Simulation summary

HSE06 with spin–orbit coupling gives hole transport in Cu2ZrSeS2 [#12] an absolute Seebeck coefficient S(T = 600 K) at doping level N = 1e+18 cm⁻³ of 560 μV K⁻¹, an absolute Seebeck coefficient S(T = 600 K) at doping level N = 1e+19 cm⁻³ of 365 μV K⁻¹, an absolute Seebeck coefficient S(T = 600 K) at doping level N = 1e+20 cm⁻³ of 194 μV K⁻¹ and an absolute Seebeck coefficient S(T = 600 K) at doping level N = 1e+21 cm⁻³ of 92 μV K⁻¹. PET-OMAD-S (machine-learned potential) gives Li3SbSe4 [#121] a lowest ω_opt(Γ) (< 0 if imaginary) of 47.76 1/cm. r2SCAN+rVV10 predicts that Tl2Hg2PaI6 [#12] has a magnetic moment of 0.00 Bohr magnetons per atom. r2SCAN predicts that ordered Sc0.75Ga0.25N [#65] (on the lattice of Sc3InN4) has a nearest-neighbor distance averaged over all atoms of 2.245 Å and a mean Ga-site bond distance (CN = 6) of 2.257 Å.